First-principles data

tetragonal Ti2NbRu3 (space group P4/mmm) / r2SCAN / reflectivity at 450 nm: 63 % / reflectivity at 550 nm: 58 % / reflectivity at 633 nm: 56 % / reflectivity at 650 nm: 56 %
Mg2B (space group R3m) / r2SCAN / reflectivity at 450 nm: 84 % / reflectivity at 550 nm: 84 % / reflectivity at 633 nm: 85 % / reflectivity at 650 nm: 85 %